DFT results

Li2O2 [Immm] was studied in r2SCAN meta-GGA, where its unit cell volume (Z = 2) equals 67.44 Å³.

Within PBEsol+D3, SrCa3S4 [Cmmm, No. 65] is found to have a cell volume V of 369.0 Å³ and a number of formula units Z of 2.

AlSnF5 [P4, No. 75] was studied in r2SCAN meta-GGA, where its unit-cell volume (7 atoms) equals 98.35 Å³.

Within r2SCAN meta-GGA, aluminum nitride (AlN) [Fm-3m, No. 225] is found to have a unit-cell volume of 65.64 Å³ and a number of formula units Z of 4.

Sc2InN3 [C2/m, No. 12] was studied in DFT (PBEsol), where its unit cell volume (24 atoms) equals 279.7 Å³.

Within r2SCAN meta-GGA, LaFe [Cmcm, No. 63] is found to have a volume of the conventional unit cell (8 atoms) of 198.1 Å³ and a volume per atom of 24.76 Å³.

Within DFT (PBEsol), zirconium(IV) sulfide (ZrS2) [I4_1/amd, No. 141] is found to have a unit-cell volume of 275.7 Å³ and a number of atoms in the cell of 12.

Within DFT (PBEsol), Ir3Se2Te4 [C2/m] is found to have a cell volume V of 396.1 Å³ and a number of atoms in the cell of 18.

Hg2CdZnTe4 [I-4, No. 82] was studied in DFT-LDA, where its unit cell volume equals 512.1 Å³, its number of formula units Z equals 2 and its volume per atom equals 32.01 Å³.

SrAl2PtO6 [R-3, No. 148] was studied in r2SCAN meta-GGA, where its unit cell volume (hexagonal axes, Z = 3) equals 389.7 Å³ and its volume per atom equals 12.99 Å³.

Within r2SCAN meta-GGA, CaYIO6 [P-31c, No. 163] is found to have a volume of the unit cell (Z = 2) of 251.6 Å³ and a volume per atom of 13.98 Å³.

SrLaAgGe [F-43m, No. 216] was studied in vdW-DF-cx, where its unit-cell volume (16 atoms) equals 430.5 Å³.

SrV3O8 [C2/m] was studied in DFT (PBEsol), where its unit cell volume equals 336.5 Å³ and its number of formula units Z equals 2.

LuCoNi3P2 [Pmn2_1, No. 31] was studied in r2SCAN meta-GGA, where its volume of the conventional unit cell equals 173.7 Å³, its number of atoms in the cell equals 14 and its volume per atom equals 12.41 Å³.

triiron nitride (Fe3N) [C222_1, No. 20] was studied in r2SCAN meta-GGA, where its unit cell volume (Z = 4) equals 167.5 Å³ and its volume per atom equals 10.47 Å³.

Within r2SCAN meta-GGA, MnCo2Al [P4/mmm, No. 123] is found to have a unit-cell volume of 182.0 Å³ and a number of atoms in the cell of 16.

Within HSE06 hybrid DFT, Sr2ZnAs2 [Pmmn] is found to have a unit cell volume of 273.1 Å³, a number of atoms in the cell of 10 and a volume per atom of 27.31 Å³.

TiSnO4 [I4_1md, No. 109] was studied in TM, where its cell volume equals 274.7 Å³ and its number of atoms in the cell equals 24.

La16CuO16Se3S8 [Cm] was studied in r2SCAN meta-GGA, where its volume of the unit cell equals 1814 Å³ and its number of formula units Z equals 2.

Within r²SCAN+rVV10, IrPS [P213] is found to have a conventional cell volume of 180.7 Å³ and a number of atoms in the cell of 12.

Within HSE12, Au7In2Ga2 [C2/m] is found to have a unit cell volume of 438.4 Å³, a number of atoms in the cell of 22 and a volume per atom of 19.93 Å³.

TiHg [P4/mmm] was studied in PET-OMat-S (machine-learned potential), where its unit-cell volume (2 atoms) equals 37.86 Å³.

Within r2SCAN meta-GGA, Ta2WCO2 [Amm2, No. 38] is found to have a volume of the unit cell (12 atoms) of 133.8 Å³ and a volume per atom of 11.15 Å³.

Ru3Pt [Pmm2, No. 25] was studied in DFT (PBE), where its volume of the unit cell equals 56.81 Å³ and its number of formula units Z equals 1.

Within r2SCAN meta-GGA, Ruddlesden-Popper barium orthoplumbate is found to have a volume of the unit cell (Z = 2) of 248.6 Å³ and a volume per atom of 17.76 Å³.

palladium diantimonide (PdSb2) [C2/c, No. 15] was studied in MACE-MPA-0 (machine-learned potential), where its unit cell volume (Z = 4) equals 311.5 Å³.

Within r2SCAN meta-GGA, rhombohedral Cr2Se3 [R-3] is found to have a unit cell volume (hexagonal axes) of 614.4 Å³ and a number of formula units Z of 6.

Within r2SCAN meta-GGA, Ni6Ag2CoCu3Sn4 [Cm, No. 8] (remark: doubtful) is found to have a volume of the conventional unit cell of 446.6 Å³, a number of formula units Z of 2 and a volume per atom of 13.96 Å³.

Ba2Al7Sn [P-4m2, No. 115] was studied in r2SCAN meta-GGA, where its unit cell volume equals 245.9 Å³, its number of atoms in the cell equals 10 and its volume per atom equals 24.59 Å³.

Within r²SCAN+rVV10, Ni3Bi2 [P-3m1, No. 164] is found to have a unit cell volume (Z = 1) of 94.90 Å³ and a volume per atom of 18.98 Å³.

Within PET-OMat-S (machine-learned potential), rubidium orthovanadate (Rb3VO4) [P-43m, No. 215] is found to have a unit cell volume of 188.7 Å³ and a number of atoms in the cell of 8.

Within r2SCAN meta-GGA, antifluorite lithium telluride [Fm-3m, No. 225] is found to have a cell volume V (12 atoms) of 276.1 Å³.